With HSE06 + spin-orbit coupling, we obtain for mobile electrons in Cu2C3N3H3I2 in Cmc2_1, orthorhombic a thermoelectric power (TEP) at 600 K with doping of 1e+18 per cubic centimetre of -726 μV/K, a thermoelectric power (TEP) at 600 K with doping of 1e+19 per cubic centimetre of -527 μV/K, a thermoelectric power (TEP) at 600 K with doping of 1e+20 per cubic centimetre of -330 μV/K and a thermoelectric power (TEP) at 600 K with doping of 1e+21 per cubic centimetre of -138 μV/K.
Calculations on Cs3Ce3ThSe8 in R-3m, rhombohedral with r2SCAN+rVV10 yield a Th quadrupolar coupling magnitude of 937 MHz and a position of the highest-frequency peak in the thorium NQR spectrum of 281 MHz.
Calculations on La8Zn2Sn in C2/m, monoclinic with r²SCAN yield a La 5d contribution to N(EF) in states per eV per La atom of 0.97, a La 4f contribution to N(EF) in states per eV per La atom of 0.11, a Zn 3d contribution to N(EF) in states per eV per Zn atom of 0.016, a Sn 5s contribution to N(EF) in states per eV per Sn atom of 0.028 and a Sn 5p contribution to N(EF) in states per eV per Sn atom of 0.29.
Calculations on the 57Fe Mössbauer spectrum of Fe2BeP in Fm-3m, cubic with r²SCAN yield a δIS (Fe, rel. to α-Fe) of 0.20 mm/s and a quadrupole splitting ΔEQ of Fe of 0.00 mm/s.
Calculations on Rb2NaUTe4 in P2/m, monoclinic with r2SCAN+rVV10 yield a heat of formation of -1.09 eV atom⁻¹.
With r²SCAN, we obtain for TmCuSb2 in P4/nmm, tetragonal a colour parameter L* of 75, a CIELAB a* (+ red, − green) of 2, a b* of 0.00 and a CIE 1976 a,b chroma of 2.
Calculations on C8H8EuNO9 in P-1, triclinic with r2SCAN+rVV10 yield a B0 of 29 GPa.
With r²SCAN, we obtain for the (110) face of AgAs3O8 in C2/m, monoclinic (terminated by half a plane of AgAs, with 2 O beneath) an outward relaxation of surface As atoms relative to the slab center of -0.21 Å and an outward relaxation of surface Ag atoms relative to the slab center of -1.27 Å.
Calculations on RbPCl6 in C2/c, monoclinic with r2SCAN+rVV10 yield a volume per atom of 24.6 Å3/atom.
With r²SCAN, we obtain for the (20-1) face of Ti3SnO8 in C2/m, monoclinic a surface ionization potential of 8.56 eV.
Calculations on ZnSn2F6 in C2/m with r2SCAN+rVV10 yield an effective mass of electrons in the layer plane of 0.78 m_0, an electron effective mass mn* (density of states) of 1.0 m_0, an effective density of states for electrons at T = 300 K of 2.6e+19 cm⁻³, an energy difference between the first and second conduction bands of 0.94 eV, an effective hole mass of 4.8 m_0 and an in-plane hole mass of 5.0 m_0.
With r²SCAN, we obtain for CaNi5 in P6/mmm, hexagonal a Ca 3d contribution to N(EF) in states per eV per Ca atom of 0.16 and a Ni 3d contribution to N(EF) in states per eV per Ni atom of 0.88.
With DD-RSH-CAM, we obtain for an indium-on-barium antisite in BaIn2Se4 in Fddd, orthorhombic (position 8a, x/a = 0.12, y/b = 0.12, z/c = 0.12) a (1+/0) donor level above the valence band of 1.42 eV, a (1+/0) donor level below the conduction band of 1.79 eV, a (0/1-) acceptor level above the valence band of 1.65 eV and a (0/1-) acceptor level below the conduction band of 1.56 eV.
With r2SCAN+rVV10, we obtain for Fm-3m DyH2(110) on P21/m HfS3(001) a shortest interfacial contact distance of 2.67 Å and an interfacial dipole shift of -3.13 eV.
Calculations on the (110) face of MgAu2F8 in C2/m, monoclinic (F-terminated, with AuF beneath, from the bulk band edges) with HSE yield a surface ionization potential of 10.58 eV.
Calculations on Fm-3m Cu(111) on C2/m Lu2Si2O7(110) with r2SCAN+rVV10 (remark: this method failed a lab check: work of separation) yield a work of separation (WoS) of 0.91 J/m².
Calculations on Sc3ZrB8 in P6/mmm with r²SCAN yield a Re εr at 633 nm wavelength of 8.9 and an ε″(633 nm) of 7.8.
With HSE, we obtain for Sr2Mn(BO3)2 in C2/m a high-frequency dielectric constant of 3.10, an index of refraction of 1.76, a birefringence of 0.080, a reflectance in the transparent region below the gap of 0.076 and an electronic polarizability of 12.8 Å³ per formula unit.
With r²SCAN, we obtain for Na2RaSi2O6 in P21 a mean Bader basin volume V_Bader of Na of 8.8 Å^3, a mean Bader basin volume V_Bader of Ra of 29.0 Å^3, a mean Bader basin volume V_Bader of Si of 2.8 Å^3 and a mean Bader basin volume V_Bader of O of 17.9 Å^3.
Calculations on a self-localized hole in stannite-type Cu2MgSnS4 with r²SCAN (remark: no self-trapped carrier was found) yield a stabilisation energy of the self-trapped state of 0.00 eV.
Calculations on an aluminum-on-nickel substitution (site 5 of 5) in VNi12Sb3 in P4/mmm, tetragonal (x_Al = 4.17%) with N12 yield an average DOS within approximately ±0.4 eV of the Fermi level of 0.821 states/eV per atom.
Calculations on Lu2Mo3O12 in C2/c, monoclinic with HSE yield a theoretical bandgap energy of 4.54 eV.
Calculations on the SnO/HfNCl vdW heterojunction with r2SCAN+rVV10 with HSE06 band edges (remark: this method failed a lab check: barrier for holes) yield a ΔEv (HfNCl relative to SnO) of -1.37 eV.
With r²SCAN, we obtain for Ba3RhN3 in P63/m a Vzz(N) of -2.66 ×10²¹ V/m², a ηQ(N) of 0.50, a N quadrupolar coupling magnitude of 1.31 MHz and a position of the highest-frequency peak in the nitrogen NQR spectrum of 1.15 MHz.
Calculations on K2Ru(NO)(NO2)2Cl3 in P21/m with r2SCAN shifted to the HSE06 gap yield an optical absorption edge at 1 μm⁻¹ (direct transitions only) of 3.64 eV, a theoretical excess of the optical onset over the energy gap of 0.12 eV, an optical absorption edge at 10 μm⁻¹ (direct transitions only) of 4.05 eV, an α at 589 nm (direct transitions only) of 0.00 per μm and a maximum theoretical PV efficiency for a 0.5-micrometer-thick absorber (direct absorption only) of 0.6 %.
Calculations on K2NbTe3O12 in R-3m with r²SCAN yield a density of states at the Fermi energy including spin-orbit interaction of 0.17 per eV per atom.
With r2SCAN-L, we obtain for ordered Ir2Te0.75S2.25 in P1, triclinic an orientationally averaged effective hole mass (harmonic average) of 0.581 m_0.
Calculations on a c-BN (110)/AlPO4 (10-10) stack with r2SCAN+rVV10 with HSE06 band edges yield a ΔEv (BN relative to AlPO4) of 1.83 eV and a ΔEc (BN relative to AlPO4) of -0.216 eV.
Calculations on MoO2Te in P-1, triclinic with r2SCAN+U yield a B0 of 121 GPa.
Calculations on CdAu2Sn in Fm-3m, cubic with vdW-DF-cx yield a lowest zone-center optical phonon frequency (negative if imaginary) of 72.21 cm^-1.
Calculations on Ca2RuRhGe2 in P-4m2, tetragonal with GGA-PBEsol yield a theoretical density of 5.955 g cm⁻³, an average nearest-neighbour interatomic distance of 2.658 Å, a length of lattice vector a of 4.221 Å, a c lattice constant of 6.721 Å and a mean bond length between the Ca site and its 8 nearest neighbours of 3.059 Å.
Calculations on Zr3RhIr2Ga3 in P-62m, hexagonal with r²SCAN yield a colour parameter L* of 77, a CIELAB a* (+ red, − green) of -4, a b* of -1 and a CIE 1976 a,b chroma of 4.